First-principles data

[HSE06+D3(BJ)] Mo2VNbSe8 (Pmm2) (remark: another spin order may be lower): magnetic moment = 1.63 μB per formula unit
[r2SCAN] FeCu3 (Fm-3m) (remark: another spin order may be lower): magnetic moment = 3.07 μB per formula unit
[r²SCAN+rVV10] CrFeCsF7 (P21) (remark: the magnetic order is undecided): magnetic moment = 2.0 μB per formula unit
[HSE06] WMnMg2N4 (P63/mmc): magnetic moment = 0.00 μB per formula unit
[r²SCAN+U+rVV10] NiMo2O7 (P-1) (remark: the magnetic order is undecided): magnetic moment = 0.00 μB per formula unit
[r2SCAN] TiLi2Ge2O7 (C2/c): magnetic moment = 0.00 μB per formula unit
[PBEsol] CoNaO2 (P4/nmm) (remark: not the ground state): magnetic moment = 3.92 μB per formula unit
[PBE0] CeLaO3 (P3m1) (remark: another spin order may be lower): magnetic moment = 1.0 μB per formula unit
[PBEsol] CuCoPd2O4 (P2/m) (remark: another spin order may be lower): magnetic moment = 1.0 μB per formula unit
[r2SCAN] FeV4S8 (F-43m): magnetic moment = 10.03 μB per formula unit
[HISS] Pt4VMnTa2 (Cmmm) (remark: another spin order may be lower): magnetic moment = 4.30 μB per formula unit
[r2SCAN] CrNaRbO4 (P3): magnetic moment = 0.00 μB per formula unit
[HISS] MoCs2Cl5 (P4/mmm) (remark: not the ground state): magnetic moment = 3.00 μB per formula unit
[r2SCAN] TiAlGd2CaNaO8 (P-421m) (remark: the magnetic order is undecided): magnetic moment = 0.00 μB per formula unit
[r²SCAN+rVV10] InCu2CsTe3 (Ama2): magnetic moment = 0.00 μB per formula unit
[HSE06] TaSrTlO4 (P4/nmm): magnetic moment = 0.00 μB per formula unit
[r2SCAN] IrBaF6 (R-3) (remark: the magnetic order is undecided): magnetic moment = 1.00 μB per formula unit
[r2SCAN] PtRhB (Fdd2): magnetic moment = 0.00 μB per formula unit
[LDA] Mg2Co3As (R-3m) (remark: other calculations of this phase find no net moment): magnetic moment = 1.84 μB per formula unit
[r2SCAN] Ni6Y3N (P21/m) (remark: the magnetic order is undecided): magnetic moment = 0.91 μB per formula unit
[PBE] InRuLa2 (P4/mmm): magnetic moment = 0.00 μB per formula unit
[r2SCAN] CuYBaS3 (Cmcm): magnetic moment = 0.00 μB per formula unit
[r2SCAN] Cu2W5V3 (R-3m): magnetic moment = 0.00 μB per formula unit
[r2SCAN] CaY2H4O2 (P-3m1): magnetic moment = 0.00 μB per formula unit